Calculated properties

r2SCAN with HSE06 band edges run on Ga2AlN3 (space group Imm2), Gd on Ga's site finished: PL band width W(300 K) for electron capture by the +1 state = 0.48 eV
r2SCAN+rVV10 run on Zn (0001)/1L SnSe junction finished: unrelaxed W_sep = 0.570 J/m2, interlayer distance = 3.02 Å, WF of the contact = 4.26 eV, change in E_vac after adding the 2D layer = -0.206 eV
DFT-r2SCAN run on Sc3ZrAl4 (space group Pmma) finished: average Bader volume of Sc = 12.6 Å^3, average Bader volume of Zr = 19.2 Å^3, average Bader volume of Al = 24.3 Å^3
GW (G₀W₀@r2SCAN) run on LiH2PO4 (space group Pna21) finished: calculated direct band gap = 9.57 eV, quasiparticle weight at the valence band maximum = 0.82, quasiparticle renormalization factor Z at the CBM = 0.88
DFT-HSE06 run on PrBi2O4Br (space group P4/mmm) (remark: 4f levels left out) finished: calculated direct band gap = 2.81 eV, calculated electronic band gap Eg with SOC included = 1.93 eV, calculated SOC-corrected minimum direct gap = 2.67 eV
DFT-r2SCAN run on BaPdCuGa (space group R3m), +1.5% biaxial strain in the (0001) plane finished: volume = 23.9 Å³/atom
PET-OMat-S (machine-learned potential) run on Mn2CoPt2Cu3 (space group Amm2) finished: incompressibility = 155 GPa
DFT-r2SCAN run on Mg2Al (space group C2/m) finished: ε2^inter(0.5 eV) = 162, ε2^inter(0.75 eV) = 109, ε2^inter(1 eV) = 64, ε2^inter(1.25 eV) = 34, ε2^inter(1.5 eV) = 29, ε2^inter(2 eV) = 13
rev-vdW-DF2 run on Nb3MoSe2S6 (space group Imm2) finished: E_form = -1.01 eV atom⁻¹
r2SCAN+rVV10 run on La2AsP (space group R-3m) finished: incompressibility = 75 GPa
DFT-r2SCAN run on Fe3Al2Si (space group P63/mmc) finished: Fermi-level density of states = 0.37 per eV per atom
DFT-HSE06 run on Cs2SiO2(OH)2 (space group P-1) finished: calculated direct band gap = 5.64 eV, calculated electronic band gap Eg with SOC included = 5.59 eV
r2SCAN with HSE06 band edges run on paralstonite BaCa(CO3)2, Ca(Ba), in the growth that favours it most (remark: further charges may be stable) finished: formation energy at the VBM for charge state +1 = -0.78 eV, formation energy at the VBM for charge state 0 = 0.33 eV
PBEsol+DMFT at 600 K with U = 7.5 eV run on VO2(M1) (space group P21/c), u: 7.5, double counting: following, bands: pbesol, kelvin: 600 finished: magnetic-ion contribution to the states at the poorer edge of the DMFT gap (0 if there is no gap or a wide band sets it) = 0.00 %
DFT-HSE06 run on BaNa2GeSSe3 (space group Cm) finished: CBM effective mass = 0.46 mₑ
DFT-r2SCAN run on La2Co2SiC (space group Immm) finished: La 5d PDOS per atom integrated over occupied states = 2.1, occupied La 5d band center relative to the Fermi level = -2.53 eV, La 4f PDOS per atom integrated over occupied states = 0.2, occupied La 4f band center relative to the Fermi level = -2.04 eV, Co 3d PDOS per atom integrated over occupied states = 7.8, occupied Co 3d band center relative to the Fermi level = -2.25 eV